First-principles data

[DFT-r2SCAN] MgB₂C₂ (space group Cmce), boron 1s core state, reference: ZrB2, in space group 191: core-level-to-VBM binding energy difference = 187.04 eV, core-level shift = -0.86 eV, initial-state contribution to the core-level shift = -1.79 eV, final-state part of the XPS binding energy shift = 0.92 eV
[DFT-r2SCAN] TiNa₈P₄ (space group Fd-3m): shear modulus = 17.2 GPa, Young's modulus E = 43.4 GPa, Poisson's ratio (μ) = 0.26, crystallographic density Dx = 1.97 g cm⁻³, inverse volume compressibility = 30.3 GPa, AU = 0.24
[DFT-HSE06] Ti₂Si₂CrC₅ (space group P3m1): total magnetic moment per atom = 0.20 Bohr magnetons per atom
[DFT-r2SCAN] SrYO₄B (space group Pnma): effective hole mass along the crystallographic c axis = 1.8 m_0, mh* (∥ b) = 8.4 m_0, hole mass along the a-axis = 16 m_0
[r2SCAN+rVV10] AgLa₃GeTe₇ (space group P6₃), at 600 kelvin: median mean free path of heat carriers = 20 nm, median heat-carrier speed = 1.8 km s⁻¹, median relaxation time of heat-carrying phonons = 11 ps
[DFT-r2SCAN] TaTmO₄ (space group P2/c), at 600 kelvin: cubic anharmonic force as a percentage of the harmonic force at classical thermal displacements = 19, percent of heat-carrying phonon scattering due to four-phonon processes = 10, 100 × κC/(κP + κC) = 16
[r2SCAN+SOC] La3Ga5HfO14 (space group P321), electrons: absolute Seebeck coefficient S(T = 600 K) at doping level N = 1e+18 cm⁻³ = -478 uV/K, absolute Seebeck coefficient S(T = 600 K) at doping level N = 1e+19 cm⁻³ = -283 uV/K, absolute Seebeck coefficient S(T = 600 K) at doping level N = 1e+20 cm⁻³ = -114 uV/K
[DFT-r2SCAN] Al₂Sr₃Si₂ (space group Immm), (010)-oriented surface, film 4.8 angstroms in thickness: E_surf = 0.81 J m-2
[Boltzmann equation in r2SCAN] In₂CuLiTe₄ (space group I-4): coherence fraction κC/(κP + κC) at room temperature from r2SCAN BTE calculations = 0.83 %, r2SCAN anisotropy ratio (max/min) of the lattice thermal conductivity κL at room temperature = 1.04, lowest directional κL at room temperature (r2SCAN) = 5.82 W/mK, mean fractional phonon linewidth ⟨Γ/ω⟩ at room temperature from r²SCAN = 1.9 %, orientation-averaged phonon thermal conductivity at room temperature from r²SCAN Boltzmann transport calculations = 5.89 W/mK
[DFT-r2SCAN] ordered Hf₁.₅Ti₀.₅Pt₃ (space group Amm2), (001) in-plane biaxial strain of -0.5%: length of lattice vector a = 4.818 Å, lattice constant b = 4.820 Å, lattice parameter c = 14.65 Å, crystallographic density Dx = 17.12 g cm⁻³, average nearest-neighbour interatomic distance = 2.716 Å, shortest center-to-vertex distance in the Ti coordination polyhedron = 2.662 Å
[DFT-r2SCAN] TiCrAgS₄ (space group P2): shear modulus = 22.1 GPa, Young's modulus E = 58.9 GPa, Poisson's ratio (μ) = 0.33, crystallographic density Dx = 4.16 g cm⁻³, inverse volume compressibility = 54.5 GPa, AU = 4.2
[DFT-r2SCAN] CdInSbTe (space group Pmn21): volume per atom = 35.3 Å³/atom
[r2SCAN+rVV10 with HSE06 band edges] Cu (100) on GaAs (100) (remark: this method failed a lab check: a barrier's change between two metals on one substrate): Schottky barrier to the conduction band = 1.03 eV, Schottky barrier to the valence band = 0.27 eV; vs experimental value: Cu on GaAs: Schottky barrier for electrons = 0.82 eV (single crystal, (110) face, n-type, clean surface, internal photoemission), Schottky barrier for holes = 0.45 eV (single crystal, (100) face, p-type, I-V)
[DFT-r2SCAN] InPd₄Nb (space group C2/m): bulk modulus B0 = 174 GPa
[DFT-r2SCAN] Be4B (space group P4/nmm): plasma frequency ωp = 6.54 eV, square root of the mean-square Fermi velocity = 12.1 ×10⁵ m/s, bulk resistivity × electron mean free path = 14.1 ×10⁻¹⁶ Ω m², minimum plasma frequency = 4.43 eV, ωp,max = 7.36 eV, ρλ product along the best axis = 11.5 ×10⁻¹⁶ Ω m²
[DFT-r2SCAN] Zn₂IrV (space group F-43m): energy above the convex hull = 74 meV per atom, cohesive energy per atom = 3.98 eV per atom, crystallographic density Dx = 11.5 g cm⁻³, formation energy with SOC = -0.294 eV per atom